Computed values

We ran HSE06 + SOC on the rhodium molybdenum oxide Rh2MoO6 (P42/mnm) and found that its intrinsic Seebeck coefficient along the a axis at 600 K is -323 uV/K, its intrinsic Seebeck coefficient along the a axis at 900 K is -255 uV/K, its Seebeck coefficient along c at zero doping and T = 600 K is -103 uV/K and its Seebeck coefficient along c at zero doping and T = 900 K is -76 uV/K. We ran r²SCAN + SOC on the strontium gold scandium telluride SrAuScTe3 (P21/m) (remark: The undoped crystal's own electrons and holes change the coefficient by 10 μV/K or more up to 10¹⁹ per cm³ at 600 K and up to 10¹⁹ at 900 K, and the second set's often at heavier doping and lower temperature too. Those values hang on the gap, and on giving electrons and holes the same relaxation time. r2SCAN usually makes a gap too narrow. HSE06 gives these bands a gap of 0.57 eV) and found that its Seebeck coefficient S of the undoped material at room temperature is 110 uV/K, its Seebeck coefficient S of the undoped material at 600 K is 43 uV/K and its Seebeck coefficient S of the undoped material at 900 K is 15 uV/K. When intermetallic RuGa3 (P42/mnm) is calculated with HSE06 + SOC, the Seebeck coefficient S of the undoped material at 600 K is 358 uV/K and the Seebeck coefficient S of the undoped material at 900 K is 298 uV/K. We ran r²SCAN + SOC on the tantalum rhodium indium antimonide Ta2Rh2InSb (I-42d) (remark: The undoped crystal's own electrons and holes change the coefficient by 10 μV/K or more up to 10¹⁹ per cm³ at 900 K, and the second set's often at heavier doping and lower temperature too. Those values hang on the gap, and on giving electrons and holes the same relaxation time. HSE06 gives these bands a gap of 1.21 eV) and found that its intrinsic Seebeck coefficient along the a axis at 600 K is -64 uV/K, its intrinsic Seebeck coefficient along the a axis at 900 K is -119 uV/K, its Seebeck coefficient along c at zero doping and T = 600 K is -597 uV/K and its Seebeck coefficient along c at zero doping and T = 900 K is -420 uV/K. When the mercury cadmium telluride HgCdTe2 (P-4m2) is calculated with r²SCAN + SOC (remark: The undoped crystal's own electrons and holes change the coefficient by 10 μV/K or more up to 10¹⁸ per cm³ at 300 K, up to 10¹⁹ at 600 K and up to 10¹⁹ at 900 K, and the second set's often at heavier doping and lower temperature too. Those values, of which some even have their sign reversed, hang on the gap, and on giving electrons and holes the same relaxation time. r2SCAN usually makes a gap too narrow. HSE06 gives these bands a gap of 0.45 eV), the Seebeck coefficient S of the undoped material at room temperature is -128 uV/K, the Seebeck coefficient S of the undoped material at 600 K is -91 uV/K and the Seebeck coefficient S of the undoped material at 900 K is -79 uV/K. We ran HSE06 + SOC on the calcium bismuth sulfide CaBi4S7 (Cm) and found that its S (undoped, highest-σ direction, 600 K) is -583 uV/K, its S (undoped, highest-σ direction, 900 K) is -452 uV/K, its undoped Seebeck coefficient along the second-best conducting direction at 600 K is -330 uV/K, its undoped Seebeck coefficient along the second-best conducting direction at 900 K is -275 uV/K, its 600 K undoped thermopower along the axis of third-highest σ is 657 uV/K and its 900 K undoped thermopower along the axis of third-highest σ is 464 uV/K. We ran r²SCAN + SOC on the lead oxide PbO2 (Pnma) (remark: The undoped crystal's own electrons and holes change the coefficient by 10 μV/K or more up to 10²¹ per cm³ at 300 K, up to 10²¹ at 600 K and up to 10²¹ at 900 K, and the second set's often at heavier doping and lower temperature too. Those values, of which some even have their sign reversed, hang on the overlap, and on giving electrons and holes the same relaxation time. r2SCAN can close a real gap) and found that its Seebeck coefficient along c at zero doping and T = 300 K is -47 uV/K, its Seebeck coefficient along c at zero doping and T = 600 K is -61 uV/K and its Seebeck coefficient along c at zero doping and T = 900 K is -65 uV/K. When the mercury phosphide HgP2 (R3m) is calculated with r²SCAN + SOC (remark: The undoped crystal's own electrons and holes change the coefficient by 10 μV/K or more up to 10¹⁸ per cm³ at 600 K and up to 10¹⁹ at 900 K, and the second set's often at heavier doping and lower temperature too. Those values, of which some even have their sign reversed, hang on the gap, and on giving electrons and holes the same relaxation time. r2SCAN usually makes a gap too narrow. HSE06 gives these bands a gap of 0.66 eV), the intrinsic Seebeck coefficient along the a axis at 600 K is -208 uV/K, the intrinsic Seebeck coefficient along the a axis at 900 K is -118 uV/K, the Seebeck coefficient along c at zero doping and T = 600 K is -397 uV/K and the Seebeck coefficient along c at zero doping and T = 900 K is -180 uV/K.